crystal & symmetry & system & theory & remark & result \\
\hline
C$_{19}$H$_{16}$ClNO$_3$ & #4 & - & r²SCAN+rVV10 & - & calculated E$_g$ 2.27 eV \\
HgPSeS$_2$ & #2 & - & HSE06 & - & calculated smallest direct gap 2.68 eV; calculated band gap with SOC 2.32 eV; calculated minimum direct band gap with spin-orbit coupling 2.68 eV \\
CsYCoS$_3$ & #63 & - & r²SCAN+rVV10 shifted to the HSE06 gap & - & refractive index along the a axis at 589 nm 2.39; n$_b$(589 nm) 2.12; refractive index for 589 nm light polarised parallel to the c-axis 2.46 \\
PbSn$_2$Te$_3$ & #164 & - & HSEsol & - & calculated minimum vertical band gap 0.364 eV \\
YbCu$_2$Si$_2$ & #139 & - & r2SCAN & - & Im ε$_{inter}$ at ħω = 3 eV 11; Im ε$_{inter}$ at ħω = 5 eV 8.7 \\
CaGa$_3$Al$_4$ & #123 & - & N12 & - & E$_{form}$ -0.13 eV per atom \\
bixbyite indium oxide & - & gallium–hydrogen complex ($\mathrm{Ga_{In}}$–$\mathrm{H_{i}}$) & HSE06 & shallow levels aren't counted & only stable charge state 1 e \\
CsNa$_2$Bi & #164 & - & r²SCAN+rVV10 & - & magnitude of the Bi quadrupole coupling constant 41.1 MHz; highest nuclear quadrupole resonance frequency of bismuth 6.85 MHz \\
Gd$_3$Lu$_5$O$_{12}$ & #1 & - & r²SCAN and HSE06 & - & ω$_{LO}$,max 614 1/cm \\
Ta$_6$Al$_7$ & #166 & - & optPBE-vdW & - & E$_{form}$ -0.24 eV per atom \\
WMoSe4 & Cmm2 & interstitial Mo & r²SCAN+rVV10 with HSE06 band edges & - & ZPL energy for hole capture by the 0 charge state 1.01 eV; reorganization energy for hole capture by the q = 0 defect 0.19 eV; emission peak energy for radiative hole capture in charge state 0 0.82 eV; emission FWHM at 300 K for hole capture in charge state 0 0.24 eV \\
Cu9Al2Ge & P4/mmm & Sb substituting for Ge, 1 in 4 & LDA & - & density of states N(E) averaged over approximately E$_F$ ± 0.4 eV 0.302 states/eV per atom \\